Simulation summary

## TlTaF6 (R-3m, No. 166)
rVV10 results
computed VBM–CBM gap: 4.72 eV

## Rb2InBi (Cmcm), on the lattice of Rb2AuBi
DFT-HSE06 results
lowest optical-branch frequency at the BZ center (negative for an imaginary mode): -85.47 1/cm

## Ta3W2Mo3 (Immm, No. 71), uniaxial [010] strain of +2.4%
DFT-r2SCAN results
average DOS within approximately ±0.2 eV of the Fermi level: 0.459 states/eV per atom
E(ε) − E(0): 7.470 meV per atom
σ_uniaxial (tensile > 0): 5.795 GPa

## ZnTe(001) covered by ZrSi
r²SCAN with HSE06 band edges results
remark: this method failed a lab check: a barrier's change between two contacts on one III–V crystal; this method failed a lab check: a barrier's change between two nitrides or other such compounds on Si or Ge
n-SBH: 1.34 eV
p-SBH: 0.62 eV

## La3Tm2Ru2 (C2/c)
DFT-r2SCAN results
atomic volume: 27.5 Å³ per atom

## RaBi2F12 (P1, No. 1)
DFT-r2SCAN results
formation energy per atom: -2.45 eV per atom

## Hf4WN4 (I4/m, No. 87)
BEEF-vdW results
formation energy per atom: -1.32 eV per atom

## Sr2TiRuO6 (I4/m, No. 87), at 20 GPa
DFT-r2SCAN results
atomic volume: 11.0 Å³ per atom

## Sn2S3Se (P-1, No. 2)
r²SCAN+D3(BJ)-ATM results
computed direct band gap: 1.296 eV

## Ti4Bi3 (I-43d, No. 220)
DFT-r2SCAN results
avg. Bader vol. (Ti): 13.7 Å^3
avg. Bader vol. (Bi): 33.0 Å^3

## WAg (Pm-3m, No. 221), at 12 GPa
DFT-r2SCAN results
average DOS within approximately ±0.2 eV of the Fermi level: 1.128 states/eV per atom
Fermi-surface average of v_F: 4.122 10⁵ m/s

## thiospinel NiCo2S4
DFT-r2SCAN results
atomic volume: 14.4 Å³ per atom

## Gd3ReO8 (P21/c, No. 14)
DFT-r2SCAN results
maximum spin moment within an atomic sphere: 6.87 μ_B
energy of the most stable non-altermagnetic spin configuration with respect to the most stable altermagnetic one: -0.5 meV per magnetic atom

## Fr3At2IBr3Cl3 (Cm, No. 8)
r²SCAN+D3(BJ)-ATM results
computed direct band gap: 2.236 eV

## LaGdO3 (P2/c, No. 13)
DFT-PBEsol results
atomic volume: 14.9 Å³ per atom

## MoSeTe/PdSe2 van der Waals heterostructure
r²SCAN+rVV10 results
E_bind: 16.4 meV Å⁻²
interlayer distance: 3.51 Å
interlayer dipole step: -0.152 eV